DFT results

HSE06 predicts that Sr3Ca5Ru2N8 (P1) (remark: doubtful: the cell and its end members may not have kept one structure) has an energy of mixing from Ca4RuN4 and Sr4RuN4 in the P-1 structure of 14.17 meV/atom.